We ran DFT-PBE on In4Si3GeO14 (space group R-3m) and found that its unit cell volume (hexagonal axes) is 669.8 Å³ and its number of formula units Z is 3. When RbSrCO3F (space group P-6m2) is calculated with MS2, the conventional cell volume (7 atoms) is 116.5 Å³. We ran DFT-PBEsol on MgSc2In (space group C2/m) and found that its unit cell volume is 174.2 Å³ and its number of formula units Z is 2. When NaPS2 (space group R-3m) is calculated with DFT-HSE06, the volume of the conventional unit cell (hexagonal axes) is 219.8 Å³, the number of atoms in the cell is 12 and the volume per atom is 18.32 Å³. We ran r2SCAN+rVV10 on Ca2SnBr6 (space group R-3m) and found that its conventional cell volume (hexagonal axes) is 883.2 Å³, its number of atoms in the cell is 27 and its volume per atom is 32.71 Å³. We ran DFT-PBEsol on CdHgS2 (space group P4/mmm) and found that its conventional cell volume is 80.21 Å³ and its number of formula units Z is 1. When W2B (space group I4/mcm) is calculated with SCAN+rVV10, the cell volume is 144.9 Å³ and the number of atoms in the cell is 12. When Cs2Bi2PaTe6 (space group C2/m) is calculated with r2SCAN+rVV10, the unit cell volume (Z = 2) is 952.2 Å³ and the volume per atom is 43.28 Å³. We ran DFT-r2SCAN on L21 Pd2MnSn and found that its volume of the unit cell is 260.8 Å³ and its number of formula units Z is 4. When Cs2AgF6 (space group Cmcm) is calculated with DFT-r2SCAN, the volume of the unit cell is 688.7 Å³ and the number of atoms in the cell is 36. We ran DFT-PBE on U4Rh2C3 (space group P4/mmm) and found that its conventional cell volume is 145.3 Å³ and its number of formula units Z is 1. When Mn4Pt3ThO12 (space group Im-3) is calculated with DFT-r2SCAN, the unit cell volume is 424.4 Å³ and the number of formula units Z is 2. When lead titanium oxide (PbTiO3) (space group Amm2) is calculated with DFT-PBE, the volume of the conventional unit cell is 130.6 Å³ and the number of atoms in the cell is 10. We ran DFT-r2SCAN on Bi(TeO3)F (space group Pca2_1) and found that its volume of the conventional unit cell is 364.8 Å³ and its number of atoms in the cell is 24. We ran PET-OMat-S (machine-learned potential) on PtNiSi2 (space group P4mm) and found that its cell volume V is 53.19 Å³ and its number of formula units Z is 1. We ran DFT-r2SCAN on Sr4NiCoFe2O12 (space group R3m) and found that its unit-cell volume (hexagonal axes) is 668.4 Å³ and its number of formula units Z is 3.